Within r²SCAN+rVV10, Rh(001) on Ca-ended CaZrO3(010) (orthorhombic perovskite structure) (remark: this method failed a lab check: a work of adhesion's change between two substrates) is found to have a work of separation of 1.38 J/m², a work of adhesion (at most twice the metal's surface energy) of 1.38 J/m² and a contact angle of 124 degrees.

I4/mmm Sr3Ti2O7(001) on I4/mcm SrS2(100), fit 2 was studied in r²SCAN+rVV10, where its work of separation equals 0.624 J/m², its shortest distance across equals 2.65 Å and its interface dipole equals -2.01 eV.

Within r²SCAN+rVV10, the P6_3mc BeO(11-20)/R-3m Sb2Te2Se(0001) interface is found to have a work of separation of 0.257 J/m², a shortest distance across of 3.29 Å and an interface dipole of -0.153 eV.

Within r²SCAN+rVV10, Pbcn V2C(110) on Fm-3m Al(111) is found to have a work of separation of 4.01 J/m², a shortest distance across of 2.51 Å and a contact potential of -0.306 eV.